{"compound": "Ca2LuAu7P3", "space_group": "I-4m2", "method": "MACE-MPA-0 (machine-learned potential)", "unit-cell volume [Å³]": 529.1, "number of atoms in the cell": 26}
{"compound": "tetragonal TiCu4ZnIn2", "space_group": "P4/mmm, No. 123", "method": "r2SCAN", "unit-cell volume (8 atoms) [Å³]": 118.7}
{"compound": "cubic Y3ScO6", "space_group": "Ia-3, No. 206", "method": "r2SCAN+rVV10", "unit cell volume (80 atoms) [Å³]": 1123}
{"compound": "orthorhombic I3F", "space_group": "Cmc2_1, No. 36", "method": "rVV10", "volume of the unit cell (16 atoms) [Å³]": 568.1}